Task: estimate the GGA-PBE result for hexagonal TlMgY (P-62m).
Answer: total spin moment 0.00 μB/formula unit

Task: estimate the r²SCAN result for Mg8Tl (I4/mmm).
Answer: total spin moment 0.00 μB/formula unit

Q: What does r²SCAN give for rhombohedral Ti9ZrSc8B36 (R-3m)?
A: The total spin moment is 0.00 μB/formula unit.

Task: estimate the GGA-PBE result for cubic Zr3Sb (Pm-3n).
Answer: total spin moment 0.00 μB/formula unit

Q: What does optB88-vdW give for CrFe3Te4 (P-43m) (remark: another spin order may be lower)?
A: The total spin moment is 6.63 μB/formula unit.

Q: What does r2SCANh give for rhombohedral Al2PbSr2O3 (R32)?
A: The total spin moment is 0.00 μB/formula unit.

Q: What does r²SCAN give for rhombohedral Co16TiY2 (R3m)?
A: The total spin moment is 25.34 μB/formula unit.

Task: estimate the r²SCAN result for trigonal Rh3Fe2Si (P-3m1).
Answer: total spin moment 8.2 μB/formula unit

Q: What does r²SCAN give for orthorhombic RhMn (Cmmm)?
A: The total spin moment is 1.2 μB/formula unit.

Q: What does r²SCAN give for tetragonal Fe2GeS4 (iron thiogermanate) (P-42m)?
A: The total spin moment is 0.00 μB/formula unit.

Q: What does LDA give for La2CuN3 (Immm)?
A: The total spin moment is 0.00 μB/formula unit.

Q: What does r2SCAN+U give for monoclinic CrMn4LiO8 (Cm)?
A: The total spin moment is 9.00 μB/formula unit.

Q: What does r²SCAN give for tetragonal Pt3YP (P4mm)?
A: The total spin moment is 0.00 μB/formula unit.

Task: estimate the r2SCAN+rVV10 result for cubic AlPtFeMn (F-43m) (remark: doubtful: the run may have ended in a false, metastable or unconverged electronic or spin state).
Answer: total spin moment 5.81 μB/formula unit

Task: estimate the LDA (VWN) result for CsCl-type DyMg (remark: other calculations of this phase find no net moment).
Answer: total spin moment 4.79 μB/formula unit

Task: estimate the r²SCAN result for cubic Be2PdMn (Fm-3m).
Answer: total spin moment 3.5 μB/formula unit

Q: What does r²SCAN give for tetragonal InNi4Yb7Ge12 (P4/m)?
A: The total spin moment is 0.28 μB/formula unit.

Q: What does revTPSS give for Co3Ni (Pm-3m)?
A: The total spin moment is 5.66 μB/formula unit.

Task: estimate the GGA-PBE result for orthorhombic Ti2CeNaO6 (Pmc21).
Answer: total spin moment 0.00 μB/formula unit

Q: What does r2SCAN+D3(BJ) give for Hf2VW (Fm-3m) (remark: another spin order may be lower)?
A: The total spin moment is 2.61 μB/formula unit.

Q: What does GGA-PBE give for PdIn (Pm-3m)?
A: The total spin moment is 0.00 μB/formula unit.

Q: What does r²SCAN give for monoclinic GaVO4 (gallium orthovanadate) (C2/m)?
A: The total spin moment is 0.00 μB/formula unit.

Task: estimate the r²SCAN result for orthorhombic HfP2 (hafnium diphosphide) (Pnma).
Answer: total spin moment 0.00 μB/formula unit

Task: estimate the GGA-PBE result for cubic BiPd (P213).
Answer: total spin moment 0.00 μB/formula unit